Computed values

When Li2NiGa [F-43m] is calculated with DFT (PBEsol), the net moment is 0.0 μB/atom.
When Th3C5 [C2, no. 5] is calculated with r²SCAN+rVV10, the net moment is 0.0 μB/atom.
We ran DFT (PBEsol) on InNb2NCl2 [P-3m1, no. 164] and found that its net moment is 0.0 μB/atom.
When Sm2ScN3 [P-3m1, no. 164] is calculated with DFT (PBE) (remark: 4f moments left out), the net moment is 0.0 μB/atom.
When YPt2B [P6222, no. 180] is calculated with DFT (r2SCAN), the net moment is 0.0 μB/atom.
When BaBiPo8 [I4mm, no. 107] is calculated with r²SCAN+rVV10, the net moment is 0.0 μB/atom.
When Li2CuAl [F-43m, no. 216] is calculated with r²SCAN+rVV10, the net moment is 0.0 μB/atom.
We ran r²SCAN+U+rVV10 on VWCl6 [P-31m, no. 162] and found that its net moment is 0.0 μB/atom.
We ran DFT (r2SCAN) on Mg8PdHg [P4/mmm, no. 123] and found that its net moment is 0.0 μB/atom.
When TiGeO4 [P2/c, no. 13] is calculated with DFT (PBEsol), the net moment is 0.0 μB/atom.
When KLuO2 [R-3m, no. 166] is calculated with DFT (PBE), the net moment is 0.0 μB/atom.
When YMn3O6 [C2/m, no. 12] is calculated with DFT (r2SCAN), the net moment is 0.0 μB/atom.
We ran DFT (r2SCAN) on K2ThO3 [C2/m, no. 12] and found that its net moment is 0.0 μB/atom.
When NaCl-type MnN is calculated with DFT (PBE), the net moment is 0.0 μB/atom.
We ran DFT (r2SCAN) on SrPtIn4 [Cmcm] and found that its net moment is 0.0 μB/atom.
When Th2RuI2 [P-3m1, no. 164] is calculated with rev-vdW-DF2, the net moment is 0.0 μB/atom.
We ran hybrid DFT (HSE06) on Rb2BaP2O7 [R-3m] and found that its net moment is 0.0 μB/atom.
We ran rev-vdW-DF2 on In(NO2)Cl2 [Imm2, no. 44] and found that its net moment is 0.0 μB/atom.
When Co2ZrIn [Fm-3m, no. 225] is calculated with DFT (PBEsol), the net moment is 0.3 μB/atom.
When MgI3(SCN) [Pmn21, no. 31] is calculated with r²SCAN+rVV10, the net moment is 0.0 μB/atom.
When Cs2Hg3Te4 [Ibam, no. 72] is calculated with DFT (PBE), the net moment is 0.0 μB/atom.
When FeSbO3 [P2/c, no. 13] is calculated with DFT (r2SCAN), the net moment is 0.0 μB/atom.
When LaCeNi4As4 [P4/mmm, no. 123] is calculated with DFT (r2SCAN), the net moment is 0.0 μB/atom.
We ran DFT (PBEsol) on TlNO2 [P31, no. 144] and found that its net moment is 0.0 μB/atom.